First-principles data

cubic Fe2 Ir1 Si1 [F$\bar{4}$3m] by r²SCAN → density of states at the Fermi level 0.41 per eV per atom
tetragonal Al1 Mg1 Zn2 [P4/mmm] by r²SCAN → density of states at the Fermi level 0.29 per eV per atom
monoclinic Ba2 Ca3 Si4 [C2/m] by r²SCAN → density of states at the Fermi level 0.31 per eV per atom
tetragonal La2 Ni1 P4 Pt3 [P$\bar{4}$m2] by r²SCAN → density of states at the Fermi level 0.31 per eV per atom
Pd8Au2Te [C2/m] by r²SCAN → density of states at the Fermi level 0.53 per eV per atom
V3Ir7 [C2/m] by r²SCAN → density of states at the Fermi level 0.68 per eV per atom
orthorhombic Cr1 Hf1 Mo1 [Imma] by r²SCAN → density of states at the Fermi level 0.56 per eV per atom
rhombohedral K1 Se2 Yb1 [R$\bar{3}$m] by r2SCAN+rVV10 → density of states at the Fermi level 0.76 per eV per atom
orthorhombic Ru1 Ta1 Te4 [Pmn2$_{1}$] by r2SCAN+rVV10 → density of states at the Fermi level 0.45 per eV per atom
orthorhombic Mg2 Pd5 Sb1 [Pbam] by r²SCAN → density of states at the Fermi level 0.39 per eV per atom
monoclinic Ca2 Ga2 Zn1 [C2/m] by r²SCAN → density of states at the Fermi level 0.62 per eV per atom
tetragonal Au1 In5 La1 [P4/mmm] by r²SCAN → density of states at the Fermi level 0.40 per eV per atom
Tl2PaPuSe4 [P2/m] by r2SCAN+rVV10 → density of states at the Fermi level 0.34 per eV per atom
monoclinic N1 Sc1 Zr3 [P2$_{1}$/c] by r²SCAN → density of states at the Fermi level 0.88 per eV per atom
orthorhombic Ir2 Si3 Ti3 [Cmcm] by r²SCAN → density of states at the Fermi level 0.60 per eV per atom
orthorhombic Mo5 Nb3 [Imm2] by r²SCAN → density of states at the Fermi level 0.49 per eV per atom
orthorhombic Co1 N3 Sr1 [Cmcm] by r²SCAN → density of states at the Fermi level 0.17 per eV per atom
orthorhombic Ga1 Mg3 Rh3 [Cmmm] by r²SCAN → density of states at the Fermi level 0.28 per eV per atom
orthorhombic Ge3 Mn1 Ni2 [Cmmm] by r²SCAN → density of states at the Fermi level 0.53 per eV per atom
tetragonal Al1 In1 Sc1 Zr1 [P4mm] by r²SCAN → density of states at the Fermi level 0.70 per eV per atom
CoFeS4 [P21/c] by r²SCAN → density of states at the Fermi level 0.25 per eV per atom
Sc3Co8Cu [R3m] by r²SCAN → density of states at the Fermi level 0.90 per eV per atom
tetragonal Pd14 Sn1 Y1 [P4/mmm] by r²SCAN → density of states at the Fermi level 0.96 per eV per atom
tetragonal Ca2 Ir1 Ru1 Si2 [P$\bar{4}$m2] by r²SCAN → density of states at the Fermi level 0.45 per eV per atom